compound  space group  system  functional  remark  result
trigonal K3H2Br  P-3m1  -  r²SCAN+rVV10  -  E_form -0.8 eV atom⁻¹
HfGeN2O  I4mm  -  SCAN  -  calculated bandgap energy 0.3 eV
monoclinic Mn5Si  C2/m  -  DFT-r2SCAN  metallic, and in good metals electrons carry most of the heat  Pugh ratio (K/G) 1.40; v_l 5.76 km/s; v_t 3.48 km/s; v_m 3.85 km/s; Debye temperature (Θ_D) 493 K; minimal lattice thermal conductivity (k_min) 1.3 W m⁻¹ K⁻¹
Ba3GeO5  P4/ncc  (100) surface, ending in Ba over O  DFT-r2SCAN  -  surface energy σ 0.8 J m-2
rhombohedral WV4C4N  R-3m  -  PBEsol+DMFT  -  largest screened d-shell local moment in the paramagnetic phase 0.223 μB; maximum equal-time d-shell moment 1.762 μB; m*/m_band 1.229
cubic IrSbTe  P2_13  -  DFT-r2SCAN  signs depend on the cell's orientation  41 component of the linear electro-optic tensor r 0.43 pm/V
(103) ThCr2Si2-type Co2ScSi2 surface  -  outermost layer Co, subsurface Si  DFT-r2SCAN  -  direction-averaged surface stress (tensile positive) 0.5 N/m
cubic IrBaCsH6  F-43m  Sn atom occupying an Ir lattice site, sublattice concentration 1/8  optB88-vdW  -  calculated largest eigenvalue gap in the neighborhood of the Fermi level 2.678 eV; calculated HOMO-LUMO gap 0.000 eV
tetragonal Zn7Mg13Sb4O28F4  I-42m  ion: Mn2+, site: Mg  r²SCAN+U, scaled to measurement  -  Mn²⁺ emission energy (r2SCAN+U) 2.66 eV
monoclinic Nb2Ba2O7  C2/m  uniaxial [010] strain of -1.5%  DFT-r2SCAN  -  wavenumber of the lowest-lying optical phonon at the Brillouin zone centre (negative if imaginary) 57.11 cm^-1; ε_∞ (isotropic average) 3.112; long-wavelength index of refraction (isotropic average) 1.764
rhombohedral Al5As2Bi3  R3m  fixed Al5As2Sb3 cell  DFT-r2SCAN  -  calculated E_g^dir 0.297 eV
monoclinic NiTeSe  Cm  -  r²SCAN+rVV10  -  interband ε_2 at 0.5 eV 48; interband ε_2 at 0.75 eV 34; interband ε_2 at 1 eV 43; interband ε_2 at 1.25 eV 37; interband ε_2 at 1.5 eV 29; interband ε_2 at 2 eV 21
TiPt3Al2  Pmmm  -  DFT-r2SCAN  -  N(E_F) with SOC 0.41 per eV per atom; cohesion energy calculated with SO coupling 5.54 eV atom⁻¹
Sr2TaO3N  Immm  -  DFT-HSE06  -  calculated minimum vertical gap between the valence and conduction bands 1.84 eV; calculated band gap with SOC 1.82 eV; calculated minimum vertical band gap in the presence of SOC 1.82 eV
AuZnAl  F-43m  -  DFT-r2SCAN  -  interband ε_2 at 0.5 eV 37; interband ε_2 at 0.75 eV 32; interband ε_2 at 1 eV 26; interband ε_2 at 1.25 eV 19; interband ε_2 at 1.5 eV 9.5; interband ε_2 at 2 eV 3.6
tetragonal Pd5Ca2P2  P4/mmm  -  DFT-r2SCAN  -  average partial charge on calcium by Bader partitioning 1.39 e; average partial charge on palladium by Bader partitioning -0.42 e; average partial charge on phosphorus by Bader partitioning -0.34 e